## triclinic Pd8BiSb2 (P-1)
r2SCAN results
remark: metallic, and in good metals electrons carry most of the heat
K/G: 4.47
longitudinal sound velocity vL: 4.04 km s⁻¹
transverse sound velocity: 1.68 km s⁻¹
average acoustic velocity: 1.90 km s⁻¹
Debye temperature θD: 218 K
amorphous limit of the lattice thermal conductivity: 0.61 W/(m K)

## tetragonal Y2AgBi4 (P-4m2)
r2SCAN+rVV10 results
remark: metallic, and in good metals electrons carry most of the heat
K/G: 2.48
longitudinal sound velocity vL: 3.23 km s⁻¹
transverse sound velocity: 1.66 km s⁻¹
average acoustic velocity: 1.85 km s⁻¹
Debye temperature θD: 181 K
amorphous limit of the lattice thermal conductivity: 0.39 W/(m K)